Calculated properties

| Crystal | Space group | Case | Method | Result |
|---|---|---|---|---|
| CuPtCaSr | F-43m, no. 216 | - | SG4 | DOS near E<sub>F</sub> (about ±0.2 eV) 0.526 states/eV per atom; mean magnitude of the group velocity on the Fermi surface 5.964 10⁵ m/s |
| MoWGe<sub>4</sub> | Cmmm, no. 65 | - | DFT-PBEsol | DOS near E<sub>F</sub> (about ±0.2 eV) 0.263 states/eV per atom; direction-averaged Drude plasma frequency 2.708 eV; product of resistivity and electron mean free path, averaged over directions 32.11 10⁻¹⁶ Ω m² |
| Nb<sub>2</sub>Hf<sub>2</sub>CN | Cmmm, no. 65 | using the Hf<sub>2</sub>Zr<sub>2</sub>CN cell parameters | r2SCAN+SOC | DOS near E<sub>F</sub> (about ±0.2 eV) 0.519 states/eV per atom |
| CuFe<sub>3</sub> | I4/mmm, no. 139 | - | DFT-HSE06 | DOS near E<sub>F</sub> (about ±0.2 eV) 0.347 states/eV per atom; spin polarisation of the electronic states near the Fermi level -39.07 %; largest local spin magnetic moment μ<sub>spin</sub> 3.180 Bohr magnetons |
| FeV<sub>3</sub>Hf<sub>2</sub> (10-10) surface | P6<sub>3</sub>/mmc, no. 194 | 4.4 Å thin film | DFT-r2SCAN | DOS near E<sub>F</sub> (about ±0.2 eV) 1.179 states/eV per atom |
| NbPd5Zn | P4/mmm | - | DFT-PBEsol | DOS near E<sub>F</sub> (about ±0.2 eV) 0.203 states/eV per atom; polycrystalline shear modulus in the Voigt-Reuss-Hill approximation 77.82 GPa; Hill Young's modulus E<sub>H</sub> 203.5 GPa; elastic stiffness c11 271.2 GPa; elastic stiffness c12 135.5 GPa; elastic stiffness c13 141.8 GPa |
| Mo<sub>4</sub>W<sub>3</sub>Nb<sub>2</sub> | P-3m1, no. 164 | - | optB86b-vdW | DOS near E<sub>F</sub> (about ±0.2 eV) 0.435 states/eV per atom |
| Ru<sub>4</sub>Mn<sub>2</sub>SiGe | P4/mmm, no. 123 | using the Mn<sub>2</sub>Co<sub>4</sub>SiGe cell parameters | optB88-vdW | DOS near E<sub>F</sub> (about ±0.2 eV) 0.536 states/eV per atom; spin polarisation of the electronic states near the Fermi level 77.96 %; largest local spin magnetic moment μ<sub>spin</sub> 2.694 Bohr magnetons |
| TiHf<sub>3</sub>N<sub>4</sub> | Cmmm, no. 65 | - | vdW-DF3-opt1 | DOS near E<sub>F</sub> (about ±0.2 eV) 0.370 states/eV per atom |
| Co<sub>6</sub>MoTi | P-6m2, no. 187 | -3% biaxial strain parallel to (0001), zero out-of-plane strain | DFT-r2SCAN | DOS near E<sub>F</sub> (about ±0.2 eV) 0.728 states/eV per atom; strain energy 44.71 meV/atom; average in-plane normal stress (+ tensile, − compressive) -22.69 GPa |
| HgSn<sub>2</sub>Cd<sub>2</sub>Te<sub>5</sub> | Cm, no. 8 | - | DFT-r2SCAN | DOS near E<sub>F</sub> (about ±0.2 eV) 0.266 states/eV per atom |
| B19 PdTi | Pmma, no. 51 | under uniaxial strain of -1% in the [001] direction | DFT-HSE06 | DOS near E<sub>F</sub> (about ±0.2 eV) 0.797 states/eV per atom; mean magnitude of the group velocity on the Fermi surface 3.848 10⁵ m/s; strain energy 0.989 meV/atom; tension-positive uniaxial stress -1.853 GPa |
| NbTiSi<sub>4</sub> (001) surface | C2/m, no. 12 | 14.3 Å thin film | DFT-PBEsol | DOS near E<sub>F</sub> (about ±0.2 eV) 0.448 states/eV per atom |
| CuNi<sub>2</sub>Ru | P-6m2, no. 187 | ε<sub>biax</sub> = -0.5% in the (11-20) plane | MN12-L | DOS near E<sub>F</sub> (about ±0.2 eV) 0.871 states/eV per atom; mean magnitude of the group velocity on the Fermi surface 3.872 10⁵ m/s |
| TaS<sub>2</sub> | - | two-dimensional crystal, parallel-stacked bilayer with S in the hollow position | DFT (LDA) | DOS near E<sub>F</sub> (about ±0.2 eV) 0.777 states/eV per atom |
| Mo3CrAl2C2 | P3m1 | +2.25% shear strain between [1-100] and [11-20] | DFT-r2SCAN | DOS near E<sub>F</sub> (about ±0.2 eV) 0.579 states/eV per atom; strain energy 2.712 meV/atom; tangential stress 2.999 GPa |
| Pd<sub>8</sub>Ta (100) surface | I4/mmm, no. 139 | 12.4 Å thin film | DFT-HSE06 | DOS near E<sub>F</sub> (about ±0.2 eV) 0.420 states/eV per atom |
| WVSe<sub>2</sub>Te<sub>2</sub> | P-6m2, no. 187 | - | rev-vdW-DF2 | DOS near E<sub>F</sub> (about ±0.2 eV) 0.364 states/eV per atom; spin polarisation of the electronic states near the Fermi level -7.37 %; largest local spin magnetic moment μ<sub>spin</sub> 0.798 Bohr magnetons |
| RhLaSi<sub>2</sub> | R-3m, no. 166 | - | r2SCAN+rVV10 | DOS near E<sub>F</sub> (about ±0.2 eV) 0.403 states/eV per atom; mean magnitude of the group velocity on the Fermi surface 4.638 10⁵ m/s |
| Ni3Au4 | I4/mmm | - | DFT-PBEsol | DOS near E<sub>F</sub> (about ±0.2 eV) 0.960 states/eV per atom; spin polarisation of the electronic states near the Fermi level -40.52 %; largest local spin magnetic moment μ<sub>spin</sub> 0.486 Bohr magnetons |
| AlCuTi | Imma, no. 74 | - | SOGGA | DOS near E<sub>F</sub> (about ±0.2 eV) 0.826 states/eV per atom; spin polarisation of the electronic states near the Fermi level -16.63 %; largest local spin magnetic moment μ<sub>spin</sub> 0.610 Bohr magnetons |
| RbSi | P3m1 | - | rev-vdW-DF2 | DOS near E<sub>F</sub> (about ±0.2 eV) 0.373 states/eV per atom; mean magnitude of the group velocity on the Fermi surface 3.705 10⁵ m/s |
| Ga<sub>3</sub>InBa | I-4m2, no. 119 | ε<sub>biax</sub> = +1% in the (001) plane | DFT-r2SCAN | DOS near E<sub>F</sub> (about ±0.2 eV) 0.234 states/eV per atom; strain energy 1.348 meV/atom; average in-plane normal stress (+ tensile, − compressive) 0.759 GPa |
| NiIrZrMg | F-43m, no. 216 | - | DFT-r2SCAN | DOS near E<sub>F</sub> (about ±0.2 eV) 0.589 states/eV per atom; mean magnitude of the group velocity on the Fermi surface 4.984 10⁵ m/s |
| Hf<sub>3</sub>PdCoSi<sub>4</sub> | Cm, no. 8 | - | DFT-PBEsol | DOS near E<sub>F</sub> (about ±0.2 eV) 0.487 states/eV per atom |
| Al<sub>3</sub>Ru | Pm-3n, no. 223 | - | DFT (LDA) | DOS near E<sub>F</sub> (about ±0.2 eV) 0.357 states/eV per atom |
| Ta2W2Mo | I4mm | - | MS-B86bl | DOS near E<sub>F</sub> (about ±0.2 eV) 0.502 states/eV per atom |
| AuPtTi<sub>2</sub> | P4/mmm, no. 123 | using the Ti<sub>2</sub>PtPd cell parameters | DFT-HSE06 | DOS near E<sub>F</sub> (about ±0.2 eV) 0.527 states/eV per atom; spin polarisation of the electronic states near the Fermi level 20.81 %; largest local spin magnetic moment μ<sub>spin</sub> 0.792 Bohr magnetons |
| Pt<sub>5</sub>Fe (10-10) surface | P-62m, no. 189 | 8.2 Å thin film | HSE03 | DOS near E<sub>F</sub> (about ±0.2 eV) 0.557 states/eV per atom; spin polarisation of the electronic states near the Fermi level -55.31 %; largest local spin magnetic moment μ<sub>spin</sub> 3.784 Bohr magnetons |
| AgZrHf (110) surface | I4mm, no. 107 | 11.3 Å thin film | HISS | DOS near E<sub>F</sub> (about ±0.2 eV) 0.844 states/eV per atom |
| Hf<sub>4</sub>S | Pm-3m, no. 221 | - | WC | DOS near E<sub>F</sub> (about ±0.2 eV) 0.718 states/eV per atom |
| hcp Hf | - | - | DFT-r2SCAN | DOS near E<sub>F</sub> (about ±0.2 eV) 0.669 states/eV per atom |